Simulation summary

Q: What does r²SCAN, quasi-harmonic to first order give for Pd2Nb (Immm)?
A: The r²SCAN orientation-averaged coefficient of linear thermal expansion at 300 K is 9.6 ppm/K, the r2SCAN average linear TEC in the range 300–1000 K is 10.0 ppm/K, the mode-averaged Grüneisen parameter at 300 K calculated with the r²SCAN functional is 2.30 and the constant-volume thermal pressure coefficient at 300 K from the r2SCAN functional is 5.92 MPa/K.